r2SCAN gives Au4 Dy3 Pr2 (space group P6$_{3}$/mcm, No. 193) a volume of the unit cell (Z = 2) of 472.1 Å³ and a volume per atom of 26.23 Å³.
PBEsol predicts that Au1 Cu1 Se1 (space group Cmcm, No. 63) has a cell volume V (12 atoms) of 232.6 Å³.
SevenNet-l3i5 (machine-learned potential) gives Co2 Mn1 P2 W1 (space group Pmn2$_{1}$, No. 31) a unit cell volume of 141.2 Å³ and a number of atoms in the cell of 12.
vdW-DF gives cesium hydrogen difluoride (space group R$\bar{3}$m, No. 166) a unit cell volume (hexagonal axes) of 287.6 Å³ and a number of formula units Z of 3.